At the r2SCAN's bands fitted to HSE06's (with spin-orbit coupling) level, In6TeO12 (space group R-3) (temperature: 900, bands: hse06, carriers: electrons, doping: 19) shows an Eg of the adopted band structure in HSE06 with spin-orbit interaction of 2.87 eV. At the r2SCAN's bands fitted to HSE06's (with spin-orbit coupling) level, K2ZnO2 (space group Ibam) shows an Eg of the adopted band structure in HSE06 with spin-orbit interaction of 3.62 eV.